PBEsol gives alpha-Ga4GeO8 (uniaxially strained by +1.5% along [010]) a strain energy of 2.021 meV per atom and a uniaxial stress (tension positive) of 4.083 GPa.

r2SCAN predicts that CoAsS (P213) has a strongest infrared line wavenumber of 357 cm^-1, an integrated intensity of the strongest infrared absorption band of 390 km/mol, a total IR intensity of 918 km/mol and a highest polar longitudinal optical phonon frequency of 400 cm^-1.

rVV10 predicts that stibnite-type Bi2S3 has a largest normal-mode wavenumber at the simulation cell's Brillouin-zone center of 279.4 cm^-1.

r²SCAN+rVV10 gives orthorhombic AgK2Sb (Cmcm) an average self-force constant of K of 25 N/m, an average self-force constant of Ag of 61 N/m and an average self-force constant of Sb of 85 N/m.

r²SCAN+U gives BaVO3 (Cm) a dNN(V–O) of 1.81 Å and a dNN(Ba–O) of 2.83 Å.

r²SCAN+rVV10 predicts that tetragonal In2CuLiTe4 (I-4) has a ΔEf of -0.53 eV/atom.

PBEsol predicts that tetragonal Ga4CoRh3 (P4/mmm) has a D(E) averaged from about 0.2 eV below to about 0.2 eV above EF of 0.361 states/eV per atom, a near-EF spin polarization of 11.73 %, a Voigt–Reuss–Hill shear modulus of 81.04 GPa, an E_Hill of 215.0 GPa, a second-order elastic constant C11 of 294.0 GPa and a second-order elastic constant C12 of 166.2 GPa.

HSE06 gives C on Al's site in amorphous Al3O3N (remark: this method missed its lab check in oxides; a learned potential made the glass; only 3 of 6 sites gave a value) a spread (1σ) across sites of the vertical defect level above Ev for charge -1 to 0 of 0.19 eV.